Simulation summary

With PBEsol, we obtain for Sc5Al3N8 in Pmmm, No. 47 a volume of the unit cell (16 atoms) of 163.5 Å³.

With PET-OMat-S (machine-learned potential), we obtain for InGa4PN3Sb in Cm, No. 8 a conventional cell volume of 342.5 Å³ and a number of atoms in the cell of 20.

Calculations on LaYSc2Se4 in P2/m, No. 10 with r2SCAN yield a unit-cell volume (8 atoms) of 185.5 Å³.

With r2SCAN, we obtain for Pd8AlGe2 in C2/m a conventional cell volume of 329.3 Å³ and a number of atoms in the cell of 22.

With SevenNet-0+D3(BJ) (machine-learned potential), we obtain for BaSrTi2O6 in P4/mmm a cell volume V (10 atoms) of 124.5 Å³.

Calculations on BiSb in F-43m with PBE yield a cell volume V (8 atoms) of 364.6 Å³.

With SevenNet-l3i5 (machine-learned potential), we obtain for BaRuO4 in I41/amd, No. 141 a volume of the conventional unit cell (24 atoms) of 474.0 Å³.

With BEEF-vdW, we obtain for As3Se2 in R-3m, No. 166 a unit cell volume (hexagonal axes) of 360.3 Å³ and a number of atoms in the cell of 15.

Calculations on Ag2ZnGaS4 in I-4, No. 82 with r2SCAN yield a conventional cell volume of 340.3 Å³, a number of atoms in the cell of 16 and a volume per atom of 21.27 Å³.

Calculations on TaNbN2 in P-3m1 with SevenNet-l3i5 (machine-learned potential) yield a unit cell volume of 44.08 Å³ and a number of atoms in the cell of 4.

Calculations on CaAg3Ga2 in Cmmm with optB88-vdW yield a volume of the conventional unit cell of 240.4 Å³ and a number of atoms in the cell of 12.

Calculations on Hf3ZrPd4Ge4 in Pm, No. 6 with HSE06 yield a volume of the conventional unit cell of 202.1 Å³, a number of formula units Z of 1 and a volume per atom of 16.84 Å³.

With r2SCAN, we obtain for Pt3S2O2Te2 in Cm a volume of the conventional unit cell (Z = 2) of 324.6 Å³.

With MACE-MPA-0 (machine-learned potential), we obtain for Mo2IrCo in P4/mmm, No. 123 a unit cell volume of 56.12 Å³ and a number of formula units Z of 1.

Calculations on TiCu3 in P4/mmm, No. 123 with PBEsol yield a unit cell volume (4 atoms) of 51.33 Å³.

With vdW-DF-C09, we obtain for CdSb2S4 in C2/m, No. 12 a unit cell volume of 655.4 Å³, a number of formula units Z of 4 and a volume per atom of 23.41 Å³.

Calculations on Ruddlesden–Popper Sr3Ru2O7 in I4/mmm, No. 139 with r2SCAN yield a unit cell volume (Z = 2) of 316.5 Å³.

Calculations on Ta2Nb4AsP5 in Cm, No. 8 with PET-MAD-S 1.6 (machine-learned potential) yield a conventional cell volume (Z = 2) of 387.9 Å³.

With SevenNet-l3i5 (machine-learned potential), we obtain for Ti5FeZn4 in P4/mmm, No. 123 (remark: doubtful: it relaxed to a cell whose proportions differ from the given one's by over 8%) a volume of the conventional unit cell (Z = 1) of 151.4 Å³.

With PBEsol, we obtain for MgNi3Rh3P4 in P-6m2 a conventional cell volume (Z = 1) of 138.5 Å³.

With PET-OMat-S (machine-learned potential), we obtain for Sr2MgAg in R3m a volume of the unit cell (hexagonal axes) of 466.6 Å³ and a number of atoms in the cell of 12.

Calculations on Mg4TlPb3 in Im-3m, No. 229 with r2SCAN yield a unit cell volume of 404.2 Å³ and a number of formula units Z of 2.

Calculations on HfAg4Au4 in Cm, No. 8 with r2SCAN yield a unit cell volume (Z = 2) of 321.7 Å³.

With r2SCAN, we obtain for ZnGa2GeP4 in I-4, No. 82 a conventional cell volume (Z = 2) of 321.0 Å³.

With LDA, we obtain for Heusler LiAg2Sn in Fm-3m a unit-cell volume (Z = 4) of 270.2 Å³ and a volume per atom of 16.89 Å³.

With WC, we obtain for Ga3P2As in P3m1 a volume of the unit cell of 128.2 Å³ and a number of atoms in the cell of 6.

With MACE-MPA-0 (machine-learned potential), we obtain for Mg6CuO7 in R-3m, No. 166 a cell volume (hexagonal axes) of 406.1 Å³ and a number of formula units Z of 3.

With PET-OMat-S (machine-learned potential), we obtain for CaSbNO2 in I4/mcm, No. 140 a unit cell volume (Z = 4) of 252.7 Å³.

Calculations on Ba2SiS4 in P21/m, No. 11 with PBEsol yield a unit cell volume of 365.5 Å³ and a number of atoms in the cell of 14.

With PBEsol, we obtain for In3AlN3As in Cm, No. 8 a unit cell volume (16 atoms) of 264.2 Å³.

With r2SCAN, we obtain for LiNbO3-type ZnTiO3 in R3c, No. 161 a volume of the conventional unit cell (hexagonal axes) of 307.5 Å³ and a number of atoms in the cell of 30.

With r2SCAN+SOC, we obtain for YScPd2Ga2 in P-3m1 a volume of the unit cell of 111.7 Å³, a number of formula units Z of 1 and a volume per atom of 18.62 Å³.